Computed values

Task: estimate the r2SCAN meta-GGA result for tetragonal Ca2Ir3CuGe4 (space group P-4m2).
Answer: Fermi-level density of states 0.52 per eV per atom

Task: estimate the r2SCAN+rVV10 result for Y3ScSb4 (space group P2/c).
Answer: Fermi-level density of states 0.12 per eV per atom

Task: estimate the r2SCAN meta-GGA result for VNi3Rh (space group Cm).
Answer: Fermi-level density of states 1.12 per eV per atom

Task: estimate the r2SCAN+rVV10 result for Y2MgSb4 (space group P-4m2).
Answer: Fermi-level density of states 0.25 per eV per atom

Q: What does r2SCAN meta-GGA give for CaCuAl (space group Pnma)?
A: The Fermi-level density of states is 0.30 per eV per atom.

Task: estimate the r2SCAN+rVV10 result for monoclinic KCeVS4 (space group P21/m).
Answer: Fermi-level density of states 0.32 per eV per atom

Q: What does r2SCAN meta-GGA give for orthorhombic SrNiIn3 (space group Pnma)?
A: The Fermi-level density of states is 0.38 per eV per atom.

Q: What does r2SCAN meta-GGA give for orthorhombic CaIr2Al3 (space group Cmcm)?
A: The Fermi-level density of states is 0.40 per eV per atom.

Q: What does r2SCAN meta-GGA give for monoclinic Rb2K2Hg2O (space group C2/m)?
A: The Fermi-level density of states is 0.28 per eV per atom.

Task: estimate the r2SCAN meta-GGA result for tetragonal Ca2Pd3GaSi4 (space group P-4m2).
Answer: Fermi-level density of states 0.35 per eV per atom

Task: estimate the r2SCAN meta-GGA result for orthorhombic MoRhPt (space group Imm2).
Answer: Fermi-level density of states 0.59 per eV per atom

Q: What does r2SCAN meta-GGA give for tetragonal Hf3ZrRh2 (space group P4mm)?
A: The Fermi-level density of states is 0.69 per eV per atom.